Simulation summary

We ran linear response in r2SCAN on NdCu4Be (P-6m2, no. 187) and found that its electron-phonon mass enhancement parameter λ at the r2SCAN level, after any spin-orbit coupling correction is 0.58.